Simulation summary

r2SCAN meta-GGA gives NbNiGa (P-6m2, #187) a magnetic moment of 0.00 μB per atom.
r2SCAN+rVV10 gives Cr4MgGa (P4/nmm, #129) (remark: not the ground state; doubtful) a magnetic moment of 0.05 μB per atom.